DFT results

Sn2Ni3Mg2 (R3m) by DFT (PBEsol) => cell volume V (hexagonal axes) 332.0 Å³, number of formula units Z 3
AgCs2Br (P4/mmm) by HSE06 hybrid DFT => cell volume V 178.2 Å³, number of atoms in the cell 4, volume per atom 44.55 Å³
Ti2Ni5Pt (I4/mmm) by DFT (PBE) => cell volume V (16 atoms) 199.5 Å³, volume per atom 12.47 Å³
K2RbNaOI2 (I4mm) by PET-MAD-S 1.6 (machine-learned potential) => cell volume V 479.1 Å³, number of atoms in the cell 14
KThCu2P2 (P-3m1) by r2SCAN meta-GGA => cell volume V (6 atoms) 126.1 Å³
CaRhIn2 (Cmcm) by SevenNet-l3i5 (machine-learned potential) => cell volume V 365.4 Å³, number of atoms in the cell 16
NbTi2N3 (Pmmn) by rev-vdW-DF2 => cell volume V (12 atoms) 118.9 Å³
C49 hafnium digermanide by DFT-LDA => cell volume V (Z = 4) 205.5 Å³
PtTa (P4/mmm) by rMS-RPBEl => cell volume V (Z = 1) 31.85 Å³
ZnSrOTe (P6_3mc) by PET-OMAD-S (machine-learned potential) => cell volume V 181.9 Å³, number of atoms in the cell 8
C3HClTe3 (P21/c) by rVV10 => cell volume V (Z = 4) 736.8 Å³
Mo5W3 (C2/m) by PET-MAD-S 1.6 (machine-learned potential) => cell volume V (16 atoms) 254.0 Å³